1. LaIrGa3 (I4mm, no. 107): SevenNet-0 (machine-learned potential) unit cell volume 204.8 Å³, number of formula units Z 2
2. Zn5S3Se2 (R3m): Stillinger-Weber (force field) unit cell volume (hexagonal axes) 630.5 Å³, number of atoms in the cell 30, volume per atom 21.02 Å³
3. YGaO2Se (P4mm, no. 99): PBEsol unit cell volume (5 atoms) 80.88 Å³
4. Rb2LiYF6 (Fm-3m): PBEsol unit cell volume 618.0 Å³, number of formula units Z 4
5. zinc-blende AlP (F-43m): RPBE unit cell volume 170.6 Å³, number of formula units Z 4
6. rutile TiO2: PBEsol unit cell volume (6 atoms) 62.11 Å³, volume per atom 10.35 Å³
7. ordered Hf0.5Zr0.5Co2B2 (P4/mmm, no. 123): r²SCAN unit cell volume (10 atoms) 101.1 Å³
8. Ti4GaSn (P-6m2): r²SCAN unit cell volume (Z = 1) 102.7 Å³
9. InAlO3 (Pm-3m, no. 221): SevenNet-0 (machine-learned potential) unit cell volume (Z = 1) 51.25 Å³
10. La3Au4Ge4 (C2/m, no. 12): r²SCAN unit cell volume (Z = 2) 498.5 Å³, volume per atom 22.66 Å³
11. Ti3Pt (Cmcm): HSE06 (remark: doubtful: it relaxed to a cell whose proportions differ from the given one's by over 8%) unit cell volume 268.5 Å³, number of atoms in the cell 16
12. ScLaZnIn (F-43m, no. 216): PBEsol unit cell volume (Z = 4) 384.7 Å³, volume per atom 24.04 Å³
13. Ca2AlGeP (P21/m): r²SCAN unit cell volume (10 atoms) 237.6 Å³
14. Sr2NiMnO6 (Fm-3m, no. 225): r2SCAN+U unit cell volume 451.6 Å³, number of formula units Z 4
15. HfTa2AlC4 (P1, no. 1): PBEsol unit cell volume (8 atoms) 87.92 Å³, volume per atom 10.99 Å³
16. Pt3Cu (P-6m2, no. 187): PET-OMAD-S (machine-learned potential) unit cell volume (Z = 1) 57.07 Å³, volume per atom 14.27 Å³